When Ba3BiN (P63/mmc) is calculated with HSE06+SOC, the ni(600 K) is 1.8e+15 per cm³ and the ni(900 K) is 1.1e+17 per cm³.